Calculated properties

At the G0W0@r²SCAN (with r²SCAN's spin-orbit coupling added) level, alpha-GeTe (R3m) shows a computed lowest direct energy gap at the G0W0 level including spin–orbit interaction of 0.92 eV and a computed difference between the direct and fundamental band gaps (G0W0+SOC) of 0.29 eV. At the DFT-r2SCAN level, PtSn4-type Sn4Ir shows a V_zz(Sn) of 12.1 ×10²¹ V/m² and a Sn-site field-gradient asymmetry parameter of 0.70. At the r²SCAN+rVV10 level, Ge11As30Te43S16 glass (remark: a learned potential made the glass; this method failed its lab check; its conductivities tend to be low) shows a thermal conductivity (Allen-Feldman, 100 K) of 0.120 W/mK, a thermal conductivity (Allen-Feldman, 150 K) of 0.126 W/mK, a thermal conductivity (Allen-Feldman, 200 K) of 0.128 W/mK, a thermal conductivity (Allen-Feldman, 250 K) of 0.129 W/mK, a thermal conductivity (Allen-Feldman, 400 K) of 0.130 W/mK and a thermal conductivity (Allen-Feldman, 500 K) of 0.131 W/mK. At the DFT-PBEsol level, double perovskite NbLa2LiO6 (biaxially strained by -1% in the (001) plane) shows a lowest zone-center optical phonon frequency (negative if imaginary) of 73.00 cm-1, an average ε_∞ of 5.055 and a long-wavelength refractive index n_∞ averaged over polarisation directions of 2.248. According to DFT-r2SCAN, tetragonal AlInCu2Se4 (I-4) has an optical dielectric constant of 8.57, an ionic dielectric constant of 2.44, an index of refraction of 2.93, a n_max − n_min of 0.016, a reflectance in the transparent region below the gap of 0.241 and an α_el of 31.5 Å³ per formula unit. According to DFT-r2SCAN, Y2Al3 (Fdd2) has a closest Al–Al contact distance of 2.67 angstrom and a nearest-neighbour Y–Al distance of 3.07 angstrom. At the r²SCAN+rVV10 level, Tl6Se2IBr2 (C2/m) shows a density of states at the Fermi energy including spin-orbit interaction of 0.42 per eV per atom. At the DFT-r2SCAN level, rhombohedral Co3MnTi2 (R-3m) shows a calculated density of 7.04 g/cm^3, a decomposition energy (negative if stable) of 153 meV per atom, an E_coh per atom of 4.71 eV per atom and a density of states at the Fermi level of 0.87 per eV per atom. At the r²SCAN+rVV10 with HSE06 band edges level, Sn substituting for Sb in monoclinic BiSbTe3 (P2/m) (in the growth limit that most favours this defect) shows a defect formation energy with E_F halfway between the VBM and CBM of -0.05 eV. According to PET-OMat-S+D3(BJ) (machine-learned potential), orthorhombic Al3AsSb2 (Pmm2) has a lowest zone-center optical phonon frequency (negative if imaginary) of 48.08 cm-1, a lattice thermal conductivity (κ_xx + κ_yy + κ_zz)/3 at 300 K of 23.86 W/mK and an isotopically pure lattice thermal conductivity κ_pure at 300 K, averaged over x, y and z of 24.20 W/mK. At the DFT-r2SCAN level, tetragonal W4VTa (P4/mmm) shows a DOS(E_F) of 0.40 per eV per atom. According to MACE-MPA-0 (machine-learned potential), hexagonal CoHfP (P-6m2) has a stiffness matrix element C44 of 103.4 GPa, a Poisson's ratio (Hill) of 0.282, a speed of sound (longitudinal, polycrystalline) of 5.219 km s⁻¹, a shear sound speed (polycrystalline) of 2.877 km s⁻¹ and a Debye temperature (elastic) of 393.7 K. According to DFT-r2SCAN, orthorhombic Au3RhBa8 (C222) has a partial DOS of Ba 5d states at E_F per eV and Ba atom of 0.54, a partial DOS of Rh 4d states at E_F per eV and Rh atom of 0.072 and a partial DOS of Au 5d states at E_F per eV and Au atom of 0.014. According to r²SCAN+rVV10, 3R-MoSe2 (for T = 300 K) has a v_median of heat carriers along the axis of largest κ of 2.6 km s⁻¹ and a median phonon lifetime (heat-carrying modes, κ_max direction) of 30 ps. According to r²SCAN+rVV10, monoclinic AsP3 (Cm) has a mean phonon frequency of 253 cm-1, a Debye temperature from the mean phonon frequency of 485 K, a largest phonon band gap of 105 cm-1, an E_ZPE of 47.0 meV per atom and a c_V(298 K) of 0.512 J/(g K). At the DFT-r2SCAN level, trigonal Al2Pt3PdLa2 (P3m1) shows a per-atom electron population of the occupied La(5d) states of 2.0, an E_F-referenced center of mass of the occupied La 5d partial DOS of -2.84 eV, a per-atom electron population of the occupied La(4f) states of 0.2, an E_F-referenced center of mass of the occupied La 4f partial DOS of -2.39 eV, a per-atom electron population of the occupied Pd(4d) states of 9.3 and an E_F-referenced center of mass of the occupied Pd 4d partial DOS of -3.41 eV. At the r²SCAN+U level, Ba2FeCmO6 (Fm-3m) shows an average imaginary part of the interband relative permittivity (800–2500 nm) of 7.7. According to r²SCAN+rVV10, cubic RuSe2(100) on a hexagonal InN(11-20) substrate has a W_sep of 2.00 J/m2, a shortest nearest-neighbour distance across the interface of 2.31 angstrom and an interface dipole of 0.235 eV. According to DFT-PBEsol, tetragonal Rh3Hf2Sm (P4/mmm) has a volume of 18 A^3/atom. At the DFT-r2SCAN level, triclinic AlGa4As4N (P1) shows an average electron effective mass of 0.08 m0. According to DFT-r2SCAN, hexagonal Ga2Rh3Ba (P6/mmm) has a B_0 of 127 GPa. At the DFT-r2SCAN level, monoclinic Zr2AsN2 (C2/c) shows a calculated density of 5.95 g/cm^3, a decomposition energy (negative if stable) of 38 meV per atom and an E_coh per atom of 6.29 eV per atom. According to r²SCAN+rVV10 and r²SCAN, monoclinic GaInZnTe2Se2 (C2) has a piezoelectric stress coefficient e_33 maximized over crystal orientation of 0.20 C m⁻², a maximum longitudinal piezoelectric strain coefficient of 3.5 pC/N, a largest shear component of the piezoelectric strain tensor of 6.6 pC/N, an absolute hydrostatic piezoelectric constant d_h of 0.2 pC/N, a largest longitudinal piezoelectric voltage constant of 36.6 mV m/N and a square of the maximum thickness-mode electromechanical coupling factor of 0.5 %. According to DFT-r2SCAN, tetragonal Ag6MgSb (P4/mmm) (remark: metallic, and in good metals electrons carry most of the heat) has a B/G ratio of 4.30, a longitudinal sound velocity of 3.57 km s⁻¹, a shear wave velocity of 1.51 km s⁻¹, an average speed of sound of 1.70 km s⁻¹, a Debye temperature T_D of 192 K and a glass limit of κ_lat of 0.53 W/mK. According to r²SCAN+rVV10, trigonal Co2AlSi2(11-20) on a tetragonal MgF2(110) substrate (remark: this method failed a lab check: work of separation) has a W_sep of 0.64 J/m2. At the DFT-r2SCAN level, monoclinic Al2Au4Ag5 (P2/m) shows a V_zz(Al) of -0.97 ×10²¹ V/m², an Al-site field-gradient asymmetry parameter of 0.82, an Al NQCC (absolute value) of 3.44 MHz and an Al NQR frequency ν_NQR (highest line) of 0.937 MHz. According to DFT-r2SCAN, A15 V3Ga (Pm-3n) has a real part of the dielectric function at 633 nm of 7.2 and an imaginary part of the relative permittivity at 633 nm of 28. At the DFT-HSE06 level, wurtzite SiGe (P63mc) (pressure: 3 GPa) shows a computed E_g of 1.0 eV. Experimentally, Si0.5Ge0.5 (alloy, amorphous) has an optical gap of 1.43 eV (film, hydrogenated a-Si,Ge:H, about 50 at.% Ge, magnetron sputtered, Tauc plot). According to DFT-r2SCAN, orthorhombic Ni5As (Cmmm) has a density of states N(E) averaged over approximately E_F ± 0.2 eV of 1.001 states/eV per atom, a spin polarization near the Fermi level of -50.06 % and a largest single-site spin moment (m_max) of 0.480 μB. According to DFT-HSE06, Co on Hf's site in amorphous HfAl2O5 (remark: this method failed its lab check; a learned potential made the glass) has a site-to-site standard deviation of the ε(0/-1) transition level relative to the valence band maximum of 0.25 eV and a site-to-site standard deviation of the ε(-1/-2) transition level relative to the valence band maximum of 0.27 eV. At the DFT-r2SCAN level, monoclinic TiCrNaS4 (Cm) shows a ΔE_f of -1.4 eV per atom. At the r²SCAN+rVV10 level, hexagonal Rb2Te (P63/mmc) shows a per-atom electron population of the occupied Rb(4p) states of 6.0, a band center ε_4p − E_VBM of occupied Rb states of -11.57 eV, a per-atom electron population of the occupied Te(5s) states of 1.8, a band center ε_5s − E_VBM of occupied Te states of -9.13 eV, a per-atom electron population of the occupied Te(5p) states of 5.3 and a band center ε_5p − E_VBM of occupied Te states of -0.79 eV.